{"formula": "gallium selenide GaSe", "sg": "Pbca", "experimental value": "GaSe (hexagonal, layered): density = 5.03 g/cm³", "xc": "vdW-DF-cx", "theoretical density [g/cm³]": 5.45}
{"formula": "molybdenum aluminum oxide MoAlO2", "sg": "R-3m", "xc": "r2SCAN", "theoretical density [g/cm³]": 5.848, "mean nearest-neighbour distance [Å]": 1.948, "cell parameter a [Å]": 2.788, "cell length c [Å]": 19.61, "mean distance between the aluminum site and the 2 closest atoms [Å]": 1.892}
{"formula": "AgBi2SbO6", "sg": "P-1", "xc": "r2SCAN+rVV10", "theoretical density [g/cm³]": 8.42, "energy relative to the most stable decomposition products [meV per atom]": 38, "cohesion energy [eV per atom]": 4.10}
{"formula": "magnesium beryllium phosphide MgBe2P2", "sg": "P-3m1", "xc": "r2SCAN", "theoretical density [g/cm³]": 2.43, "energy relative to the most stable decomposition products [meV per atom]": -81, "cohesion energy [eV per atom]": 3.79}
{"formula": "Ru-Sn compound RuSn", "sg": "P2_13", "xc": "r2SCAN", "theoretical density [g/cm³]": 10.65, "energy relative to the most stable decomposition products [meV per atom]": 89, "cohesion energy [eV per atom]": 4.81}
{"formula": "Ag-In-Ga compound Ag4In2Ga5", "sg": "Immm", "xc": "r2SCAN", "remark": "elastically unstable", "theoretical density [g/cm³]": 7.90}
{"formula": "La7PmBi7O29(IO3)", "sg": "P1", "xc": "r2SCAN", "theoretical density [g/cm³]": 7.51, "energy relative to the most stable decomposition products [meV per atom]": 40}
{"formula": "copper zinc nitride Cu6Zn2N", "sg": "P4/mmm", "xc": "r2SCAN", "theoretical density [g/cm³]": 8.170, "mean nearest-neighbour distance [Å]": 2.208, "cell parameter a [Å]": 3.727, "cell length c [Å]": 7.698, "average distance from the Cu site to its first coordination shell [Å]": 2.453}
{"formula": "HfSiSe", "sg": "P4/nmm", "experimental value": "density = 8.65 g/cm³ (tetragonal, X-ray density)", "xc": "r2SCAN", "theoretical density [g/cm³]": 8.20, "energy relative to the most stable decomposition products [meV per atom]": -36, "cohesion energy [eV per atom]": 5.62, "total density of states (TDOS) at EF [per eV per atom]": 0.17}
{"formula": "Y5Ge4Se14", "sg": "C2/m", "xc": "r2SCAN", "theoretical density [g/cm³]": 4.59, "energy relative to the most stable decomposition products [meV per atom]": 80, "cohesion energy [eV per atom]": 4.36, "total density of states (TDOS) at EF [per eV per atom]": 0.52}
{"formula": "InIBr", "sg": "C2", "xc": "r2SCAN+rVV10", "theoretical density [g/cm³]": 4.48, "energy relative to the most stable decomposition products [meV per atom]": 41, "cohesion energy [eV per atom]": 2.58}
{"formula": "sodium mercury iodide NaHgI3", "sg": "C2/c", "xc": "r2SCAN+rVV10", "theoretical density [g/cm³]": 5.16, "energy relative to the most stable decomposition products [meV per atom]": 32, "cohesion energy [eV per atom]": 2.00}
{"formula": "hafnium tin nitride Hf11Sn2N10", "sg": "P-3m1", "xc": "r2SCAN", "theoretical density [g/cm³]": 12.90, "energy relative to the most stable decomposition products [meV per atom]": 35, "cohesion energy [eV per atom]": 7.07, "total density of states (TDOS) at EF [per eV per atom]": 0.21}
{"formula": "barium palladium tin antimonide BaPd2SnSb", "sg": "P4/nmm", "xc": "r2SCAN", "theoretical density [g/cm³]": 8.05}
{"formula": "Zr3In", "sg": "Pm-3m", "xc": "r2SCAN", "theoretical density [g/cm³]": 7.25, "energy relative to the most stable decomposition products [meV per atom]": -43, "cohesion energy [eV per atom]": 5.17, "total density of states (TDOS) at EF [per eV per atom]": 0.70}
{"formula": "pyrochlore Hg2Ru2O7", "xc": "r2SCAN+rVV10", "theoretical density [g/cm³]": 8.98, "energy relative to the most stable decomposition products [meV per atom]": -65, "cohesion energy [eV per atom]": 4.08}
{"formula": "amorphous (SiO2)0.802(K2O)0.168(Li2O)0.03", "xc": "r2SCAN+rVV10", "remark": "a learned potential made the glass", "density (d) [g/cm³]": 2.298, "E-modulus [GPa]": 43.4, "average number of nearest neighbors per cation": 4.76, "mean bond length ⟨d⟩ [Å]": 2.144, "formation energy [eV per atom]": -2.83}
{"formula": "gold silver chloride AuAgCl6", "sg": "P312", "xc": "r2SCAN", "theoretical density [g/cm³]": 4.549, "mean nearest-neighbour distance [Å]": 2.408, "cell parameter a [Å]": 6.116, "cell length c [Å]": 5.833, "mean distance between the chlorine site and the 2 closest atoms [Å]": 2.498}
{"formula": "ordered Hg0.6Zn0.4Te0.2Se0.8", "sg": "Imm2", "xc": "r2SCAN+rVV10", "theoretical density [g/cm³]": 7.22, "energy relative to the most stable decomposition products [meV per atom]": 40, "cohesion energy [eV per atom]": 2.32, "total density of states (TDOS) at EF [per eV per atom]": 0.01}
{"formula": "amorphous Hf87Si13 oxynitride with 31% N", "xc": "r2SCAN+rVV10", "remark": "a learned potential made the glass", "mass per unit volume [g/cm³]": 9.17}
{"formula": "amorphous Sb50Te22S28", "xc": "r2SCAN+rVV10", "remark": "a learned potential made the glass", "density (d) [g/cm³]": 5.188, "E-modulus [GPa]": 21.661, "mean coordination number ⟨r⟩": 2.623, "mean bond length ⟨d⟩ [Å]": 2.718, "formation energy [eV per atom]": -0.066}
{"formula": "cobalt zinc silicide Co2ZnSi", "sg": "P4/mmm", "xc": "r2SCAN", "theoretical density [g/cm³]": 8.06, "energy relative to the most stable decomposition products [meV per atom]": -6, "cohesion energy [eV per atom]": 4.17, "total density of states (TDOS) at EF [per eV per atom]": 0.29}
{"formula": "nickel silicide Ni5Si3", "sg": "C2/c", "xc": "r2SCAN", "theoretical density [g/cm³]": 7.02}
{"formula": "Fe12SiB5", "sg": "I422", "xc": "r2SCAN", "theoretical density [g/cm³]": 7.27, "energy relative to the most stable decomposition products [meV per atom]": 38, "cohesion energy [eV per atom]": 5.30, "total density of states (TDOS) at EF [per eV per atom]": 0.52}
{"formula": "bismuth indium telluride BiInTe", "sg": "P-3m1", "xc": "r2SCAN+rVV10", "theoretical density [g/cm³]": 6.86, "energy relative to the most stable decomposition products [meV per atom]": 37, "cohesion energy [eV per atom]": 2.83, "total density of states (TDOS) at EF [per eV per atom]": 0.04}
{"formula": "amorphous Sn75W13In12 oxide", "xc": "r2SCAN+rVV10", "remark": "a learned potential made the glass", "mass per unit volume [g/cm³]": 6.64}
{"formula": "amorphous (SiO2)0.765(B2O3)0.191(Al2O3)0.043", "xc": "r2SCAN+rVV10", "remark": "a learned potential made the glass", "mass per unit volume [g/cm³]": 2.17}
{"formula": "Ni-Pd-Cu compound Ni2Pd3Cu", "sg": "P-3m1", "xc": "r2SCAN", "theoretical density [g/cm³]": 10.46, "cohesion energy [eV per atom]": 4.24, "total density of states (TDOS) at EF [per eV per atom]": 0.669}
{"formula": "YFe4Ge2", "sg": "Pnnm", "xc": "r2SCAN", "theoretical density [g/cm³]": 7.20, "energy relative to the most stable decomposition products [meV per atom]": 42, "cohesion energy [eV per atom]": 4.66, "total density of states (TDOS) at EF [per eV per atom]": 0.47}
{"formula": "TiVGeSi3", "sg": "P3_112", "xc": "r2SCAN", "theoretical density [g/cm³]": 5.18, "energy relative to the most stable decomposition products [meV per atom]": 90, "cohesion energy [eV per atom]": 4.95, "total density of states (TDOS) at EF [per eV per atom]": 0.28}
{"formula": "antifluorite Mg2C", "case": "+0.75% biaxial strain in the (110) plane", "experimental value": "unstrained Mg2C (cubic, Fm-3m): density = 2.503 g/cm³", "xc": "r2SCAN", "theoretical density [g/cm³]": 2.496, "mean nearest-neighbour distance [Å]": 2.348, "d_min(Mg–first shell) [Å]": 2.348, "largest Mg–ligand distance in the first coordination shell [Å]": 2.366, "perpendicular strain ε⊥ along the (110) normal [%]": -0.301}
{"formula": "Pd-Sn compound PdSn4", "sg": "Ccce", "xc": "optB86b-vdW", "theoretical density [g/cm³]": 7.98, "energy relative to the most stable decomposition products [meV per atom]": -10, "total density of states (TDOS) at EF [per eV per atom]": 0.35}